[SCAN] Fe7AlN2 in P4/mmm (remark: doubtful): unit cell volume = 108.3 Å³, number of atoms in the cell = 10, volume per atom = 10.83 Å³
[r²SCAN] Sr3SeTe2 in P-3m1: unit cell volume = 212.4 Å³, number of formula units Z = 1
[PET-OMat-S (machine-learned potential)] SrCa4Ag2 in P2_1/m: unit cell volume (14 atoms) = 485.6 Å³, volume per atom = 34.69 Å³
[r²SCAN] Na2AgAuF4 in Pm: unit cell volume = 109.5 Å³, number of atoms in the cell = 8
[BLYP] Ga3Sn in Cm: unit cell volume = 212.1 Å³, number of atoms in the cell = 8
[r²SCAN] Y2InP in R-3m: unit cell volume (hexagonal axes, Z = 3) = 315.9 Å³
[r²SCAN] TaCo2Ga in P4/mmm: unit cell volume = 52.61 Å³, number of formula units Z = 1
[GGA-PBEsol] Re2N3F3 in C2: unit cell volume (16 atoms) = 202.0 Å³